Ag4CuAl3 intermetallic [No. 10] | PBEsol | lowest Γ-point phonon frequency excluding acoustic modes (imaginary reported as negative) 58.70 cm^-1
HgSnAs2 [P-4m2] | r2SCAN+rVV10 | modulus of rigidity 22 GPa | modulus of elasticity 60 GPa
calcium platinum silicide Ca3Pt2Si4 [No. 12] | r2SCAN | width of the photon-energy range with hyperbolic dispersion 0.00 eV | mean ε2 over 800–2500 nm (interband only, no Drude term) 25
Sc4PtAl3 intermetallic [No. 123] | r2SCAN | mean atoms-in-molecules (AIM) charge on Sc 1.40 e | mean atoms-in-molecules (AIM) charge on Pt -2.07 e | mean atoms-in-molecules (AIM) charge on Al -1.18 e
CuNbO3 [C2/m] | the RPA on a reaction (on r2SCAN's orbitals, with some energies from r2SCAN) (remark: from its rivals) | mean discharge potential against lithium with a lower cut-off of 0.05 V from the random-phase approximation (RPA) 1.23 V
C16H12CoN2O6 [P21/c] | r2SCAN+rVV10 | in-plane effective mass of holes 8.6 m0 | hole DOS effective mass 5.0 m0 | effective density of states in the valence band at 300 K 2.8e+20 cm^-3 | splitting between the top valence band and the next same-spin band 0.00 eV | separation of the valence-band edges of the two spin channels 0.65 eV
potassium lithium sulfide KLiS [No. 129] | HSE06 | calculated Eg^dir 4.192 eV
sodium nitride NaN5 [No. 15] | r2SCAN+rVV10 | calculated bandgap energy 6.0 eV
Fe3Pt2PdNi2 [Pmmm] | EAM (force field) | mean atomic volume 12 Å³/atom
ScTiSbO6 [P-31c], N on O's site | r2SCAN with HSE06 band edges (remark: further charges may be stable) | (2+/0) CTL above the VBM 1.75 eV | (2+/0) CTL below the CBM 2.69 eV | (0/-) CTL above the VBM 2.26 eV | (0/-) CTL below the CBM 2.17 eV
titanium copper antimonide Ti2CuSb3 [No. 115] | PBEsol | magnetic moment per atom 0.0 μB/atom
strontium yttrium nickel oxide SrYNiO4 [No. 107] | r2SCAN+U | mean atomic volume 12 Å³/atom
titanium selenide Ti3Se2 [No. 139] | r2SCAN+rVV10 | imaginary part of the interband dielectric function at 0.5 eV 12 | imaginary part of the interband dielectric function at 0.75 eV 17 | imaginary part of the interband dielectric function at 1 eV 17 | imaginary part of the interband dielectric function at 1.25 eV 18 | imaginary part of the interband dielectric function at 1.5 eV 11 | imaginary part of the interband dielectric function at 2 eV 13
hafnium vanadium fluoride HfVF6 [No. 225] | r2SCAN+U | V quadrupolar coupling magnitude 0.010 MHz | highest nuclear quadrupole resonance frequency of vanadium 0.0021 MHz | main component Vzz of the EFG tensor at F 7.07 ×10²¹ V/m² | quadrupole asymmetry parameter for fluorine 0.00
Zn4SeTe3 [No. 25] | N12 | mean atomic volume 27 Å³/atom
yttrium nickel germanide Y4Ni3Ge12 [No. 25] | r2SCAN | density of states at the Fermi energy 0.26 per eV per atom
silver indium gallium sulfide Ag2InGaS4 [No. 82], p-type carriers | r2SCAN + spin-orbit coupling (remark: The undoped crystal's own electrons and holes change the coefficient by 10 μV/K or more up to 10¹⁸ per cm³ at 900 K, and the second set's often at heavier doping and lower temperature too. Those values hang on the gap, and on giving electrons and holes the same relaxation time. r2SCAN usually makes a gap too narrow. HSE06 gives these bands a gap of 1.83 eV) | S (300 K, doping 1e+18 cm⁻³) 559 μV K⁻¹ | S (300 K, doping 1e+19 cm⁻³) 366 μV K⁻¹ | S (300 K, doping 1e+20 cm⁻³) 200 μV K⁻¹ | S (300 K, doping 1e+21 cm⁻³) 84 μV K⁻¹
gadolinium yttrium copper oxide GdYCu2O4 [No. 164] | r2SCAN | bulk modulus B0 125 GPa
Ba2SnSe3F2 [No. 62] | r2SCAN+rVV10 | ratio of bulk modulus to shear modulus 1.86 | longitudinal acoustic velocity 3.69 km s⁻¹ | transverse elastic wave velocity vt 2.06 km s⁻¹ | Debye velocity 2.30 km s⁻¹ | ΘD 233 K | minimum lattice thermal conductivity 0.50 W/(m·K)
cubic Sc2O3, at a temperature of 600 K | r2SCAN | phononic part of the thermal conductivity 7.0 W/(m·K) | lattice thermal conductivity without isotope scattering 7.0 W/(m·K) | κ_lat (grain size 100 nm) 5.3 W/(m·K) | lattice thermal diffusivity (D_lat) 2.2 mm²/s | constant-volume heat capacity 3.23 MJ/(m³ K) | heat-capacity-weighted anharmonic linewidth (% of frequency) 2.8
hafnium antimonide Hf3Sb [No. 82] | r2SCAN | mean atomic volume 22 Å³/atom
ytterbium chromium fluoride YbCrF5 [No. 15] | r2SCAN+U | first-neighbor distance r(Cr–F) 1.92 Å | first-neighbor distance r(Yb–F) 2.18 Å
HfMn2SiC [Cmcm] | r2SCAN | mean atoms-in-molecules (AIM) charge on Hf 1.95 e | mean atoms-in-molecules (AIM) charge on Mn 0.26 e | mean atoms-in-molecules (AIM) charge on Si -0.72 e | mean atoms-in-molecules (AIM) charge on C -1.75 e
barium magnesium nitride Ba9Mg4N [No. 87] | r2SCAN | Ba 5d PDOS at EF (states/eV/Ba atom) 0.82 | N 2p PDOS at EF (states/eV/N atom) 0.10
TeSeO4 [Cc] | r2SCAN | E above hull 0.0 meV per atom | atomisation energy per atom 3.59 eV atom⁻¹ | density 4.76 g/cc | SOC-corrected formation energy -0.888 eV atom⁻¹; vs observed: density 4.927 g/cm³ (X-ray diffraction)
AgAu2Al2 [P-1] | r2SCAN | stiffness matrix element C24 -1.1 GPa | stiffness matrix element C25 8.5 GPa | stiffness matrix element C26 -3.9 GPa | stiffness matrix element C34 9.9 GPa | stiffness matrix element C35 14.2 GPa | stiffness matrix element C36 -4.1 GPa
Zr5In2C3 [R-3m] | r2SCAN | barycentre of the filled part of the C 2p band referenced to the Fermi energy -3.06 eV
marcasite-type RuSb2, self-trapped hole polaron | r2SCAN (remark: no self-trapped carrier was found) | self-trapping energy EST 0.00 eV
Zr3O3N2 [Cm] | r2SCAN + spin-orbit coupling | hole-band spin splitting 26 meV | spin-orbit-induced spin splitting in the conduction band 0.00 meV
Be2CdZn2S5 [R3m], at 4 GPa | PET-OMAD-S (machine-learned potential) | mean atomic volume 17 Å³/atom
silver rhenium chloride Ag6ReCl12 [No. 148] | HSE06 | calculated bandgap energy 0.0 eV
SrPt2SnBi intermetallic [No. 11] | r2SCAN+rVV10 | imaginary part of the interband dielectric function at 0.5 eV 45 | imaginary part of the interband dielectric function at 0.75 eV 47 | imaginary part of the interband dielectric function at 1 eV 45 | imaginary part of the interband dielectric function at 1.25 eV 27 | imaginary part of the interband dielectric function at 1.5 eV 21 | imaginary part of the interband dielectric function at 2 eV 14